First-principles data

Q: What does r2SCAN+rVV10 give for C14H20O2S in No. 1?
A: The C 2p orbital occupancy per atom is 2.9, the normalized first moment of the occupied C 2p projected density of states about the VBM is -4.44 eV, the H 1s orbital occupancy per atom is 0.7, the normalized first moment of the occupied H 1s projected density of states about the VBM is -5.02 eV, the O 2p orbital occupancy per atom is 4.8 and the normalized first moment of the occupied O 2p projected density of states about the VBM is -3.07 eV.

Q: What does r2SCAN+rVV10 give for La5GeS5 in No. 12?
A: The La 5d orbital occupancy per atom is 1.9, the La 4f orbital occupancy per atom is 0.2, the occupied La 4f band center relative to the Fermi level is -2.65 eV, the Ge 4s orbital occupancy per atom is 1.3, the occupied Ge 4s band center relative to the Fermi level is -7.75 eV and the Ge 4p orbital occupancy per atom is 3.0.

Task: estimate the DFT (r2SCAN) result for Ta2Pr2O7Cl2 in No. 12.
Answer: Pr 5d orbital occupancy per atom 1.2, normalized first moment of the occupied Pr 5d projected density of states about the VBM -2.35 eV, Ta 5d orbital occupancy per atom 2.3, normalized first moment of the occupied Ta 5d projected density of states about the VBM -3.61 eV, O 2p orbital occupancy per atom 4.9 and normalized first moment of the occupied O 2p projected density of states about the VBM -2.13 eV

Q: What does r2SCAN+rVV10 give for C8H16Br4S4Sn in Cmcm?
A: The S 3p orbital occupancy per atom is 4.1, the Br 4p orbital occupancy per atom is 5.4 and the normalized first moment of the occupied Br 4p projected density of states about the VBM is -1.75 eV.

Q: What does r2SCAN+rVV10 give for La4PSe3 in No. 65?
A: The La 5d orbital occupancy per atom is 2.1, the La 4f orbital occupancy per atom is 0.2, the occupied La 4f band center relative to the Fermi level is -2.41 eV, the P 3p orbital occupancy per atom is 3.7, the occupied P 3p band center relative to the Fermi level is -2.80 eV and the Se 4p orbital occupancy per atom is 4.5.

Q: What does DFT (r2SCAN) give for ZnMn6Ge6 in No. 191?
A: The Mn 3d orbital occupancy per atom is 5.9, the occupied Mn 3d band center relative to the Fermi level is -2.41 eV, the Zn 3d orbital occupancy per atom is 10, the occupied Zn 3d band center relative to the Fermi level is -7.79 eV, the Ge 4s orbital occupancy per atom is 1.5 and the occupied Ge 4s band center relative to the Fermi level is -9.07 eV.

Q: What does DFT (r2SCAN) give for ordered PtGa0.5Al1.5 in No. 26?
A: The Pt 5d orbital occupancy per atom is 9.0, the occupied Pt 5d band center relative to the Fermi level is -4.80 eV, the Ga 4s orbital occupancy per atom is 1.1, the occupied Ga 4s band center relative to the Fermi level is -6.95 eV, the Ga 4p orbital occupancy per atom is 2.1 and the occupied Ga 4p band center relative to the Fermi level is -4.49 eV.

Task: estimate the r2SCAN+U result for CuCoIrO6 in P-1.
Answer: Cu 3d orbital occupancy per atom 9.1, occupied Cu 3d band center relative to the Fermi level -3.79 eV, Co 3d orbital occupancy per atom 7.1, occupied Co 3d band center relative to the Fermi level -2.73 eV, Ir 5d orbital occupancy per atom 6.0 and occupied Ir 5d band center relative to the Fermi level -5.27 eV

Q: What does DFT (r2SCAN) give for 36H-SiC in P3m1?
A: The Si 3p orbital occupancy per atom is 2.0, the C 2p orbital occupancy per atom is 3.8 and the normalized first moment of the occupied C 2p projected density of states about the VBM is -3.68 eV.

Q: What does DFT (r2SCAN) give for DyRhIn5 in P4/mmm?
A: The Dy 5d orbital occupancy per atom is 2.5, the occupied Dy 5d band center relative to the Fermi level is -2.50 eV, the Rh 4d orbital occupancy per atom is 8.5, the occupied Rh 4d band center relative to the Fermi level is -2.58 eV, the In 5s orbital occupancy per atom is 1.1 and the occupied In 5s band center relative to the Fermi level is -5.98 eV.

Q: What does DFT (r2SCAN) give for Sn3Ag2Ba3 in No. 63?
A: The Sn 5p orbital occupancy per atom is 3.6 and the occupied Sn 5p band center relative to the Fermi level is -1.42 eV.

Task: estimate the DFT (r2SCAN) result for InCd2Pd3 in No. 65.
Answer: Pd 4d orbital occupancy per atom 9.5, occupied Pd 4d band center relative to the Fermi level -2.97 eV, Cd 4d orbital occupancy per atom 10, occupied Cd 4d band center relative to the Fermi level -9.10 eV, In 5s orbital occupancy per atom 1.1 and occupied In 5s band center relative to the Fermi level -6.45 eV

Q: What does DFT (r2SCAN) give for Tl3Ac in No. 221?
A: The Ac 6d orbital occupancy per atom is 2.3, the occupied Ac 6d band center relative to the Fermi level is -2.31 eV, the Ac 5f orbital occupancy per atom is 0.4, the occupied Ac 5f band center relative to the Fermi level is -3.16 eV, the Tl 6s orbital occupancy per atom is 1.4 and the occupied Tl 6s band center relative to the Fermi level is -6.13 eV.

Q: What does r2SCAN+rVV10 give for K3H2Cl in No. 164?
A: The K 3p orbital occupancy per atom is 6.0, the normalized first moment of the occupied K 3p projected density of states about the VBM is -12.69 eV, the H 1s orbital occupancy per atom is 1.6, the normalized first moment of the occupied H 1s projected density of states about the VBM is -0.17 eV, the Cl 3p orbital occupancy per atom is 5.8 and the normalized first moment of the occupied Cl 3p projected density of states about the VBM is -2.28 eV.

Task: estimate the r2SCAN+U result for GaCrTaO6 in P42nm.
Answer: Ta 5d orbital occupancy per atom 2.2, normalized first moment of the occupied Ta 5d projected density of states about the VBM -4.37 eV, O 2p orbital occupancy per atom 4.9 and normalized first moment of the occupied O 2p projected density of states about the VBM -3.11 eV

Task: estimate the r2SCAN+U result for FeTl4F6 in No. 128.
Answer: Tl 6s orbital occupancy per atom 1.8, normalized first moment of the occupied Tl 6s projected density of states about the VBM -4.38 eV, Tl 6p orbital occupancy per atom 0.5, normalized first moment of the occupied Tl 6p projected density of states about the VBM -4.82 eV, Fe 3d orbital occupancy per atom 6.1 and normalized first moment of the occupied Fe 3d projected density of states about the VBM -3.25 eV

Task: estimate the DFT (r2SCAN) result for BiPbPd2 in No. 36.
Answer: Bi 6s orbital occupancy per atom 1.8, occupied Bi 6s band center relative to the Fermi level -10.90 eV, Bi 6p orbital occupancy per atom 3.0 and occupied Bi 6p band center relative to the Fermi level -3.33 eV

Task: estimate the DFT (r2SCAN) result for AlGaPtRu in No. 47.
Answer: Ru 4d orbital occupancy per atom 7.6, occupied Ru 4d band center relative to the Fermi level -2.85 eV, Pt 5d orbital occupancy per atom 9.0, occupied Pt 5d band center relative to the Fermi level -4.65 eV, Ga 4s orbital occupancy per atom 1.0 and occupied Ga 4s band center relative to the Fermi level -8.61 eV

Task: estimate the DFT (r2SCAN) result for AlSmGe in No. 109.
Answer: Sm 5d orbital occupancy per atom 2.3, occupied Sm 5d band center relative to the Fermi level -2.41 eV, Al 3p orbital occupancy per atom 2.1, occupied Al 3p band center relative to the Fermi level -3.95 eV, Ge 4s orbital occupancy per atom 1.2 and occupied Ge 4s band center relative to the Fermi level -9.97 eV

Q: What does DFT (r2SCAN) give for PtNiY2 in No. 26?
A: The Y 4d orbital occupancy per atom is 2.0, the occupied Y 4d band center relative to the Fermi level is -2.33 eV, the Ni 3d orbital occupancy per atom is 8.9, the occupied Ni 3d band center relative to the Fermi level is -1.56 eV, the Pt 5d orbital occupancy per atom is 9.0 and the occupied Pt 5d band center relative to the Fermi level is -3.74 eV.

Task: estimate the DFT (r2SCAN) result for Fe2B7 in No. 55.
Answer: Fe 3d orbital occupancy per atom 6.8, occupied Fe 3d band center relative to the Fermi level -2.93 eV, B 2p orbital occupancy per atom 2.5 and occupied B 2p band center relative to the Fermi level -6.25 eV

Task: estimate the r2SCAN+U result for ScMn3Ba4O12 in No. 166.
Answer: O 2p orbital occupancy per atom 5.1 and occupied O 2p band center relative to the Fermi level -2.02 eV

Q: What does r2SCAN+rVV10 give for SnPaCl6 in No. 148?
A: The Cl 3p orbital occupancy per atom is 5.3 and the normalized first moment of the occupied Cl 3p projected density of states about the VBM is -4.09 eV.

Q: What does DFT (r2SCAN) give for Na4LaSc3Se8 in R-3m?
A: The La 5d orbital occupancy per atom is 1.9, the La 4f orbital occupancy per atom is 0.2, the normalized first moment of the occupied La 4f projected density of states about the VBM is -1.06 eV, the Sc 3d orbital occupancy per atom is 1.6, the Se 4p orbital occupancy per atom is 4.9 and the normalized first moment of the occupied Se 4p projected density of states about the VBM is -1.81 eV.